Computed values

| Formula | Space group | System | Theory | Remark | Result |
|---|---|---|---|---|---|
| cubic ThOs4As12 | Im-3 | electron transport | r2SCAN with spin–orbit coupling | The undoped crystal's own electrons and holes change the coefficient by 10 μV/K or more up to 10¹⁹ per cm³ at 600 K and up to 10²⁰ at 900 K, and the second set's often at heavier doping and lower temperature too. Those values, of which some even have their sign reversed, hang on the gap, and on giving electrons and holes the same relaxation time. r2SCAN usually makes a gap too narrow. HSE06 gives these bands a gap of 0.65 eV | (PF/τ)_max (300 K) 23 ×10¹⁰ W/(m K² s); (PF/τ)_max (600 K) 38 ×10¹⁰ W/(m K² s); (PF/τ)_max (900 K) 52 ×10¹⁰ W/(m K² s) |
| Ba2CaWO6 | I4/m | electrons | r2SCAN with spin–orbit coupling | - | (PF/τ)_max (300 K) 15 ×10¹⁰ W/(m K² s); (PF/τ)_max (600 K) 40 ×10¹⁰ W/(m K² s); (PF/τ)_max (900 K) 57 ×10¹⁰ W/(m K² s) |
| monoclinic Sr2B2O5 | P2_1/c | electron transport | HSE06 with spin–orbit coupling | - | (PF/τ)_max (300 K) 3.0 ×10¹⁰ W/(m K² s); (PF/τ)_max (600 K) 8.3 ×10¹⁰ W/(m K² s); (PF/τ)_max (900 K) 15 ×10¹⁰ W/(m K² s) |
| tetragonal Sr5Bi2O2 | P4/mmm | electron transport | r2SCAN with spin–orbit coupling | The undoped crystal's own electrons and holes change the coefficient by 10 μV/K or more up to 10¹⁸ per cm³ at 600 K and up to 10¹⁹ at 900 K, and the second set's often at heavier doping and lower temperature too. Those values hang on the gap, and on giving electrons and holes the same relaxation time. r2SCAN usually makes a gap too narrow. HSE06 gives these bands a gap of 0.63 eV | (PF/τ)_max (300 K) 3.2 ×10¹⁰ W/(m K² s); (PF/τ)_max (600 K) 8.4 ×10¹⁰ W/(m K² s); (PF/τ)_max (900 K) 15 ×10¹⁰ W/(m K² s) |
| trigonal Tl2TiF6 | P-3m1 | holes | r2SCAN with spin–orbit coupling | - | (PF/τ)_max (300 K) 31 ×10¹⁰ W/(m K² s); (PF/τ)_max (600 K) 48 ×10¹⁰ W/(m K² s); (PF/τ)_max (900 K) 53 ×10¹⁰ W/(m K² s) |
| rhombohedral Ti2Ru3As2 | R3m | holes | r2SCAN with spin–orbit coupling | The undoped crystal's own electrons and holes change the coefficient by 10 μV/K or more up to 10¹⁸ per cm³ at 600 K and up to 10¹⁹ at 900 K, and the second set's often at heavier doping and lower temperature too. Those values hang on the gap, and on giving electrons and holes the same relaxation time. r2SCAN usually makes a gap too narrow. HSE06 gives these bands a gap of 0.86 eV | peak relaxation-time-normalized power factor at 300 K with S at least 100 μV K⁻¹ in absolute value 6.8 ×10¹⁰ W/(m K² s) |
| triclinic ZnTaO3 | P-1 | electron transport | r2SCAN with spin–orbit coupling | - | peak relaxation-time-normalized power factor at 300 K with S at least 100 μV K⁻¹ in absolute value 8.5 ×10¹⁰ W/(m K² s) |
| orthorhombic BaAl2Te4 | Cccm | holes | r2SCAN with spin–orbit coupling | - | (PF/τ)_max (300 K) 8.2 ×10¹⁰ W/(m K² s); (PF/τ)_max (600 K) 21 ×10¹⁰ W/(m K² s); (PF/τ)_max (900 K) 30 ×10¹⁰ W/(m K² s) |
| orthorhombic AgGaSeS | I2_12_12_1 | holes | r2SCAN with spin–orbit coupling | The undoped crystal's own electrons and holes change the coefficient by 10 μV/K or more up to 10¹⁸ per cm³ at 900 K, and the second set's often at heavier doping and lower temperature too. Those values hang on the gap, and on giving electrons and holes the same relaxation time. r2SCAN usually makes a gap too narrow. HSE06 gives these bands a gap of 1.83 eV | (PF/τ)_max (300 K) 21 ×10¹⁰ W/(m K² s); (PF/τ)_max (600 K) 38 ×10¹⁰ W/(m K² s); (PF/τ)_max (900 K) 46 ×10¹⁰ W/(m K² s) |
| ramsdellite TiO2 | - | electron transport | HSE06 with spin–orbit coupling | - | (PF/τ)_max (300 K) 16 ×10¹⁰ W/(m K² s); (PF/τ)_max (600 K) 38 ×10¹⁰ W/(m K² s); (PF/τ)_max (900 K) 50 ×10¹⁰ W/(m K² s) |
| tetragonal La2H5 | I4_1/amd | electron transport | r2SCAN with spin–orbit coupling | The undoped crystal's own electrons and holes change the coefficient by 10 μV/K or more up to 10²¹ per cm³ at 300 K, up to 10²¹ at 600 K and up to 10²¹ at 900 K, and the second set's often at heavier doping and lower temperature too. Those values hang on the overlap, and on giving electrons and holes the same relaxation time. r2SCAN can close a real gap. HSE06 gives these bands no gap | (PF/τ)_max (300 K) 1.1 ×10¹⁰ W/(m K² s); (PF/τ)_max (600 K) 3.0 ×10¹⁰ W/(m K² s); (PF/τ)_max (900 K) 3.8 ×10¹⁰ W/(m K² s) |
| orthorhombic PdAg2S | Cmcm | holes | HSE06 with spin–orbit coupling | - | (PF/τ)_max (300 K) 0.40 ×10¹⁰ W/(m K² s); (PF/τ)_max (600 K) 1.4 ×10¹⁰ W/(m K² s); (PF/τ)_max (900 K) 2.9 ×10¹⁰ W/(m K² s) |
| trigonal Se | P3121 | electrons | HSE06 with spin–orbit coupling | - | (PF/τ)_max (300 K) 10 ×10¹⁰ W/(m K² s); (PF/τ)_max (600 K) 37 ×10¹⁰ W/(m K² s); (PF/τ)_max (900 K) 66 ×10¹⁰ W/(m K² s) |
| orthorhombic AgCu2PS4 | Pmn2_1 | holes | r2SCAN with spin–orbit coupling | - | peak relaxation-time-normalized power factor at 300 K with S at least 100 μV K⁻¹ in absolute value 4.0 ×10¹⁰ W/(m K² s) |
| monoclinic Pd2P2O7 | C2/c | electron transport | r2SCAN with spin–orbit coupling | The undoped crystal's own electrons and holes change the coefficient by 10 μV/K or more up to 10¹⁸ per cm³ at 900 K, and the second set's often at heavier doping and lower temperature too. Those values hang on the gap, and on giving electrons and holes the same relaxation time. r2SCAN usually makes a gap too narrow. HSE06 gives these bands a gap of 2.85 eV | (PF/τ)_max (300 K) 12 ×10¹⁰ W/(m K² s); (PF/τ)_max (600 K) 24 ×10¹⁰ W/(m K² s); (PF/τ)_max (900 K) 28 ×10¹⁰ W/(m K² s) |
| orthorhombic AuAsS | Pca2_1 | holes | r2SCAN with spin–orbit coupling | The undoped crystal's own electrons and holes change the coefficient by 10 μV/K or more up to 10¹⁸ per cm³ at 600 K and up to 10¹⁹ at 900 K, and the second set's often at heavier doping and lower temperature too. Those values hang on the gap, and on giving electrons and holes the same relaxation time. r2SCAN usually makes a gap too narrow. HSE06 gives these bands a gap of 0.84 eV | (PF/τ)_max (300 K) 15 ×10¹⁰ W/(m K² s); (PF/τ)_max (600 K) 34 ×10¹⁰ W/(m K² s); (PF/τ)_max (900 K) 49 ×10¹⁰ W/(m K² s) |
| BaAg2GeTe3S | P1 | electrons | HSE06 with spin–orbit coupling | - | (PF/τ)_max (300 K) 4.1 ×10¹⁰ W/(m K² s); (PF/τ)_max (600 K) 11 ×10¹⁰ W/(m K² s); (PF/τ)_max (900 K) 17 ×10¹⁰ W/(m K² s) |
| monoclinic LaSe2 | P2_1/c | holes | HSE06 with spin–orbit coupling | - | (PF/τ)_max (300 K) 30 ×10¹⁰ W/(m K² s); (PF/τ)_max (600 K) 58 ×10¹⁰ W/(m K² s); (PF/τ)_max (900 K) 81 ×10¹⁰ W/(m K² s) |
| cubic CsSnBr3 | Pm-3m | holes | r2SCAN with spin–orbit coupling | The undoped crystal's own electrons and holes change the coefficient by 10 μV/K or more up to 10¹⁸ per cm³ at 600 K and up to 10¹⁸ at 900 K, and the second set's often at heavier doping and lower temperature too. Those values hang on the gap, and on giving electrons and holes the same relaxation time. r2SCAN usually makes a gap too narrow. HSE06 gives these bands a gap of 0.34 eV | peak relaxation-time-normalized power factor at 600 K with S at least 100 μV K⁻¹ in absolute value 2.1 ×10¹⁰ W/(m K² s); peak relaxation-time-normalized power factor at 900 K with S at least 100 μV K⁻¹ in absolute value 4.5 ×10¹⁰ W/(m K² s) |
| Sr3Si2B6O16 | P-1 | electrons | HSE06 with spin–orbit coupling | - | (PF/τ)_max (300 K) 3.0 ×10¹⁰ W/(m K² s); (PF/τ)_max (600 K) 8.2 ×10¹⁰ W/(m K² s); (PF/τ)_max (900 K) 14 ×10¹⁰ W/(m K² s) |
| cubic ReTeS | F-43m | holes | r2SCAN with spin–orbit coupling | The undoped crystal's own electrons and holes change the coefficient by 10 μV/K or more up to 10¹⁹ per cm³ at 300 K, up to 10¹⁹ at 600 K and up to 10²⁰ at 900 K, and the second set's often at heavier doping and lower temperature too. Those values hang on the gap, and on giving electrons and holes the same relaxation time. r2SCAN usually makes a gap too narrow. HSE06 gives these bands a gap of 0.43 eV | (PF/τ)_max (300 K) 4.8 ×10¹⁰ W/(m K² s); (PF/τ)_max (600 K) 13 ×10¹⁰ W/(m K² s); (PF/τ)_max (900 K) 23 ×10¹⁰ W/(m K² s) |
| trigonal Sr3Te2S | P-3m1 | electron transport | r2SCAN with spin–orbit coupling | - | (PF/τ)_max (300 K) 10 ×10¹⁰ W/(m K² s); (PF/τ)_max (600 K) 29 ×10¹⁰ W/(m K² s); (PF/τ)_max (900 K) 50 ×10¹⁰ W/(m K² s) |
| K4UO5 | P-1 | electrons | HSE06 with spin–orbit coupling | The electrons are so heavy that they may hop rather than move in bands, which the calculation assumes | (PF/τ)_max (300 K) 0.27 ×10¹⁰ W/(m K² s); (PF/τ)_max (600 K) 0.16 ×10¹⁰ W/(m K² s); (PF/τ)_max (900 K) 0.12 ×10¹⁰ W/(m K² s) |
| monoclinic ordered In0.75Ga0.25N | Cm | holes | HSE06 with spin–orbit coupling | - | peak relaxation-time-normalized power factor at 300 K with S at least 100 μV K⁻¹ in absolute value 11 ×10¹⁰ W/(m K² s) |